Calculated properties

| Compound | Symmetry | Case | Functional | Result |
|---|---|---|---|---|
| Ba₂ZnMoO₆ | Fm3̄m, cubic | molybdenum vacancy defect (v_Mo), defect formation energy minimized over growth conditions | r2SCAN with HSE06 band edges | defect formation energy at the valence band maximum (q = -6) 19.66 eV |
| C₁₂H₆O₂S₂ | P2₁/c, monoclinic | - | r2SCAN+rVV10 | valence-band separation Ev1 − Ev2 0.00 eV |
| ErNi2B2 | C2/c | - | r²SCAN | ε′(633 nm) -1.3; imaginary part of the dielectric function at 633 nm 15 |
| Au2Be | I4/mmm | - | r²SCAN | plasma energy 8.56 eV; Fermi velocity vF (rms) 12.9 ×10⁵ m/s; resistivity–mean free path product (ρλ) 8.86 ×10⁻¹⁶ Ω m²; ħω_p,min 8.45 eV; largest intraband plasma frequency 8.79 eV; ρλ product along the best axis 8.75 ×10⁻¹⁶ Ω m² |
| Cs₅GeO₃(NH)(NH₂) | P1, triclinic | - | G0W0 with the Bethe-Salpeter equation (from r2SCAN) | lowest direct exciton energy (G0W0+BSE) 3.69 eV; theoretical exciton binding energy Eb accounted for in the optical band gap 0.68 eV |
| CrSiTeO7 | P1 | - | r2SCAN+rVV10 | V/N 11.9 Å3/atom |
| Na₄MgGe₂Se₆ | C2, monoclinic | - | r²SCAN | largest linear electro-optic coefficient 1.53 pm/V; largest product of the cubed refractive index and the Pockels coefficient 19.4 pm/V; largest electro-optic n³r normalised to the permittivity along the field 1.73 pm/V |
| Ca₆Al₂O | Fm3̄m, cubic | lattice parameters set to Ca₆In₂O values | HSE06 | average DOS within approximately ±0.2 eV of the Fermi level 0.891 states/eV per atom; stiffness matrix element C11 10.64 GPa; stiffness matrix element C12 43.82 GPa; stiffness matrix element C44 34.76 GPa |